BaTeS₂ (P4̄2₁m) by r2SCAN meta-GGA → total magnetic moment 0.00 μB per formula unit
HfMo₂TiO₈ (P2/m) by WC (remark: another spin order may be lower) → total magnetic moment 3.94 μB per formula unit
Co₄Pd₅ (I4/mmm) by r2SCAN meta-GGA → total magnetic moment 9.57 μB per formula unit
Sr₃BiO₅ (P2₁/m) by r2SCAN meta-GGA → total magnetic moment 0.00 μB per formula unit